Computed values

| Formula | Symmetry | Theory | Remark | CBM effective mass [mₑ] |
|---|---|---|---|---|
| Sr5PbS6 | C2/m, monoclinic | r2SCAN+rVV10 | - | 0.45 |
| CaSiPAs | I212121, orthorhombic | r2SCAN | doubtful | 0.50 |
| Rb3Tl3Cl2Br4 | Cm, monoclinic | LDA | doubtful | 0.85 |
| TlBiCu2Cl6 | R-3 | r2SCAN+rVV10 | - | 0.71 |